Calculated properties

| crystal | symmetry | theory | result |
|---|---|---|---|
| Mg2Cd4ZnSe7 | R3m | PET-OMAD-S (machine-learned potential) | cell volume V (hexagonal axes) 1123 Å³; number of atoms in the cell 42 |
| W2Co3P | P63/mmc | DFT (r2SCAN) | conventional cell volume 139.1 Å³; number of formula units Z 2; volume per atom 11.59 Å³ |
| Pb2FeOsO6 | Imma | hybrid DFT (HSE06) | unit cell volume 546.0 Å³; number of atoms in the cell 40 |
| La2MgSiS6 | P21/c | DFT-PBE | conventional cell volume 423.8 Å³; number of formula units Z 2 |
| SnSi11 | P3m1 | PET-OMat-S (machine-learned potential) | unit cell volume (Z = 1) 258.1 Å³ |
| LaCo | P21/m | BEEF-vdW | volume of the conventional unit cell 91.01 Å³; number of formula units Z 2 |
| Fe2Te3Se | R-3 | DFT (r2SCAN) | cell volume (hexagonal axes) 794.9 Å³; number of atoms in the cell 36 |
| CsNaMg2Bi2 | P4mm | DFT (r2SCAN) | volume of the unit cell 218.6 Å³; number of formula units Z 1 |